Calculated properties

[r2SCAN+SOC] ordered Mg0.5Zn0.5SnAs2 in I-4, No. 82, p-type transport (remark: The undoped crystal's own electrons and holes change the coefficient by 10 μV/K or more up to 10¹⁹ per cm³ at 900 K, and the second set's often at heavier doping and lower temperature too. Those values hang on the gap, and on giving electrons and holes the same relaxation time. r2SCAN usually makes a gap too narrow. HSE06 gives these bands a gap of 0.93 eV): peak thermoelectric power factor per relaxation time at 300 K for a thermopower magnitude of 100 μV/K or more = 6.8 ×10¹⁰ W/(m K² s), peak thermoelectric power factor per relaxation time at 600 K for a thermopower magnitude of 100 μV/K or more = 30 ×10¹⁰ W/(m K² s)
[r2SCAN+SOC] Nb2Ru3Si2 in R3m, No. 160, electron transport (remark: The undoped crystal's own electrons and holes change the coefficient by 10 μV/K or more up to 10¹⁸ per cm³ at 300 K, up to 10¹⁹ at 600 K and up to 10²⁰ at 900 K, and the second set's often at heavier doping and lower temperature too. Those values hang on the gap, and on giving electrons and holes the same relaxation time. HSE06 gives these bands a gap of 0.65 eV): largest ratio of power factor to scattering time at 300 K = 7.2 ×10¹⁰ W/(m K² s), largest ratio of power factor to scattering time at 600 K = 19 ×10¹⁰ W/(m K² s), largest ratio of power factor to scattering time at 900 K = 31 ×10¹⁰ W/(m K² s)
[r2SCAN+SOC] NdRbTe2 in R-3m, No. 166, p-type transport: largest ratio of power factor to scattering time at 300 K = 3.5 ×10¹⁰ W/(m K² s), largest ratio of power factor to scattering time at 600 K = 9.4 ×10¹⁰ W/(m K² s), largest ratio of power factor to scattering time at 900 K = 16 ×10¹⁰ W/(m K² s)
[HSE06+SOC] Sr2LaBiO6 in R-3, electrons: largest ratio of power factor to scattering time at 300 K = 9.8 ×10¹⁰ W/(m K² s), largest ratio of power factor to scattering time at 600 K = 28 ×10¹⁰ W/(m K² s), largest ratio of power factor to scattering time at 900 K = 45 ×10¹⁰ W/(m K² s)
[r2SCAN+SOC] Cd(CH4N2S)2(SCN)2·2H2O in P-1, No. 2, p-type transport (remark: The holes are so heavy that they may hop rather than move in bands, which the calculation assumes): largest ratio of power factor to scattering time at 300 K = 4.7 ×10¹⁰ W/(m K² s), largest ratio of power factor to scattering time at 600 K = 3.7 ×10¹⁰ W/(m K² s), largest ratio of power factor to scattering time at 900 K = 3.2 ×10¹⁰ W/(m K² s)
[HSE06+SOC] BCuSSe in I2_12_12_1, No. 24, p-type transport: peak thermoelectric power factor per relaxation time at 300 K for a thermopower magnitude of 100 μV/K or more = 17 ×10¹⁰ W/(m K² s)
[r2SCAN+SOC] gamma-dicalcium germanate, electron transport: largest ratio of power factor to scattering time at 300 K = 2.8 ×10¹⁰ W/(m K² s), largest ratio of power factor to scattering time at 600 K = 7.8 ×10¹⁰ W/(m K² s), largest ratio of power factor to scattering time at 900 K = 14 ×10¹⁰ W/(m K² s)
[r2SCAN+SOC] AlH8N4Rb in P4/n, No. 85, p-type transport (remark: The holes are so heavy that they may hop rather than move in bands, which the calculation assumes): largest ratio of power factor to scattering time at 300 K = 12 ×10¹⁰ W/(m K² s), largest ratio of power factor to scattering time at 600 K = 17 ×10¹⁰ W/(m K² s), largest ratio of power factor to scattering time at 900 K = 17 ×10¹⁰ W/(m K² s)
[HSE06+SOC] ordered BeSn0.5Ge0.5As2 in I-4, No. 82, p-type transport: largest ratio of power factor to scattering time at 300 K = 6.7 ×10¹⁰ W/(m K² s), largest ratio of power factor to scattering time at 600 K = 25 ×10¹⁰ W/(m K² s), largest ratio of power factor to scattering time at 900 K = 52 ×10¹⁰ W/(m K² s)
[HSE06+SOC] Bi2WO6 (bismuth tungsten oxide) in Pca2_1, No. 29, p-type transport (remark: The holes are so heavy that they may hop rather than move in bands, which the calculation assumes): largest ratio of power factor to scattering time at 300 K = 12 ×10¹⁰ W/(m K² s), largest ratio of power factor to scattering time at 600 K = 19 ×10¹⁰ W/(m K² s), largest ratio of power factor to scattering time at 900 K = 22 ×10¹⁰ W/(m K² s)
[r2SCAN+SOC] foordite (tin niobate), p-type transport: largest ratio of power factor to scattering time at 300 K = 7.2 ×10¹⁰ W/(m K² s), largest ratio of power factor to scattering time at 600 K = 15 ×10¹⁰ W/(m K² s), largest ratio of power factor to scattering time at 900 K = 20 ×10¹⁰ W/(m K² s)
[r2SCAN+SOC] O6Pt2Sr3 in C2/c, No. 15, p-type transport (remark: The holes are so heavy that they may hop rather than move in bands, which the calculation assumes): largest ratio of power factor to scattering time at 300 K = 6.2 ×10¹⁰ W/(m K² s), largest ratio of power factor to scattering time at 600 K = 6.7 ×10¹⁰ W/(m K² s), largest ratio of power factor to scattering time at 900 K = 7.3 ×10¹⁰ W/(m K² s)